Simulation summary

[DFT-r2SCAN] hexagonal ScHTe (#194): epitaxial strain on silicon (111) at the optimal symmetry-conserving lattice match = 2.3 %, MCIA on the silicon (111) substrate for mismatch up to 2% = 154 Å², misfit strain ε on Si(111) (optimal simple match with symmetry preserved) = 2.3 %, strain ε at the optimal simple lattice match with Si(111) = 2.3 %